DFT results

tetragonal K5Nb(CN)8 (space group I-4, no. 82) / r2SCAN / density: 2.14 g/cm³
Fe8Co2GaSn (space group I4/mmm) / r2SCAN / volume: 12.5 Å³ per atom
Sb3O4F (space group P21/c) / r²SCAN shifted to the HSE06 gap / onset of direct absorption at 1 per μm: 4.08 eV / computed onset above band gap: 0.09 eV / onset of direct absorption at 10 per μm: 4.51 eV / direct absorption at 589 nm: 0.00 per μm / efficiency of an ideal solar cell 0.5 μm thick by direct absorption: 0.0 %
film of Si(110) on SrCu2O2(100) / r²SCAN+rVV10 / work of separation: 1.45 J/m² / shortest distance across: 1.70 Å / interface dipole: 1.88 eV
orthorhombic CrIrTe (space group Cmcm, no. 63) / r²SCAN+rVV10 / nearest neighbours (Cr–Cr): 2.53 Å / nearest neighbours (Cr–Ir): 2.57 Å / nearest neighbours (Ir–Te): 2.66 Å
orthorhombic MnCu4Ga (space group Cmmm, no. 65) / r2SCAN / states at the Fermi level per eV per atom of its element (Mn 3d): 0.36 / states at the Fermi level per eV per atom of its element (Cu 3d): 0.080 / states at the Fermi level per eV per atom of its element (Ga 4s): 0.059 / states at the Fermi level per eV per atom of its element (Ga 4p): 0.37
BaAu2SbAs (space group P21/m) / r²SCAN+rVV10 / states at Fermi level with spin-orbit coupling: 0.38 per eV per atom
cubic Y2IrPd (space group Fm-3m, no. 225) / r2SCAN / electrons per atom (filled shells, Y 4d): 2.0 / band centre from the Fermi level (filled shells, Y 4d): -2.77 eV / electrons per atom (filled shells, Ir 5d): 8.1 / band centre from the Fermi level (filled shells, Ir 5d): -2.58 eV / electrons per atom (filled shells, Pd 4d): 9.3 / band centre from the Fermi level (filled shells, Pd 4d): -3.45 eV
Gd3BiO3(100) on top of trigonal Si3N4(10-10) / r²SCAN+rVV10 with HSE06 band edges (remark: 4f levels left out) / valence offset (film less substrate): 3.66 eV / conduction offset (film less substrate): -1.86 eV
La3Cu4Ga7 (space group C2/m) / r2SCAN / unscreened plasma energy of free electrons: 2.99 eV / least unscreened plasma energy over polarisations: 2.58 eV / lowest plasmon: 13.53 eV / plasmonic quality −ε1/ε2 at 633 nm: 0.20 / sunlight absorbed by an opaque piece: 39 % / daylight through a 10 nm film: 21 %
triclinic K2Pu3O8(SeO3)2 (space group P-1, no. 2) / r2SCAN / electron density of states mass: 13 m_e / effective density of conduction states at 300 K: 1.1e+21 per cm³ / distance to the next conduction band of its spin: 0.25 eV / distance to the conduction bottom of the other spin: 0.45 eV / hole mass: 7.5 m_e / hole density of states mass: 5.9 m_e
tetragonal Co2IrSi3 (space group P4/mmm, no. 123) / r2SCAN / density of states within about 0.2 eV of the Fermi level: 0.629 states/eV per atom
LaTa2O6 (space group C2/m), (110) surface / r²SCAN+rVV10 / surface energy: 1.16 J/m²
monoclinic Bi2WO6 (space group C2/m, no. 12), under uniaxial strain of -4.5% in the [010] direction, other dimensions fixed / mBJ (remark: doubtful) / electron effective mass: 1.46 electron masses
hexagonal Nb2RuZn3 (space group P6_3/mmc, no. 194) / r2SCAN / resistivity times mean free path along worst axis: 17.0 ×10⁻¹⁶ Ω m²
tetragonal Cu2MgGeSe4 (space group I-4, no. 82) / SevenNet-l3i5 (machine-learned potential) (remark: without LO-TO splitting) / highest zone-center phonon: 275 cm⁻¹
(10-10)-oriented hexagonal ZrCuAl surface (space group P-62m, no. 189), 22.7 Å slab / r²SCAN+D3(BJ)-ATM / density of states within about 0.2 eV of the Fermi level: 0.576 states/eV per atom
tetragonal ThSiSe (space group I4/mmm, no. 139), applied [110]–[001] shear of +1.5% / PET-MAD-S 1.6 (machine-learned potential) / lowest optical phonon at the zone centre (negative if imaginary): -90.95 cm⁻¹
CaTiF6 (space group R-3) / r2SCAN / electron Frohlich coupling: 14.4 / hole Frohlich coupling: 17.0 / mean longitudinal polar phonon: 61 meV
NbMo5PtAg (space group Pmm2) / PBEsol / lowest optical phonon at the zone centre (negative if imaginary): 89.66 cm⁻¹
monoclinic TaTeSe (space group P2_1/m, no. 11) / r²SCAN+rVV10 / absorption of a small sphere in water (400 to 700 nm): 19 μm²/μm³ / absorption of a small sphere in water (700 to 1350 nm): 7.8 μm²/μm³
tetragonal SrAl4Sb2O12 (space group I4/m, no. 87), 121Sb Mössbauer parameters / r2SCAN / isomer shift against InSb (Sb): 8.28 mm/s / quadrupole coupling (Sb): -2.25 mm/s / field gradient Vzz (Sb): 5.14 ×10²¹ V/m² / field gradient's asymmetry (Sb): 0.03
MgHg2SSe2 (space group Cmc21), (100) surface, 12.7 Å film / HSE12 / surface ionization energy: 6.64 eV
YSc2Cu (space group Pnma) / r2SCAN / field gradient Vzz (Cu): 6.01 ×10²¹ V/m² / field gradient's asymmetry (Cu): 0.15 / quadrupole coupling size (Cu): 32.0 MHz / highest NQR line (Cu): 16.0 MHz